{"formula": "LiYP4O12", "sg": "C2/c", "xc": "DFT-r2SCAN", "average second-order on-site IFC of Li atoms [N/m]": 68, "average second-order on-site IFC of Y atoms [N/m]": 205, "average second-order on-site IFC of P atoms [N/m]": 1045, "average second-order on-site IFC of O atoms [N/m]": 395}
{"formula": "Dy3TaO7", "sg": "C2221", "xc": "DFT-r2SCAN", "average second-order on-site IFC of Dy atoms [N/m]": 223, "average second-order on-site IFC of Ta atoms [N/m]": 509, "average second-order on-site IFC of O atoms [N/m]": 204}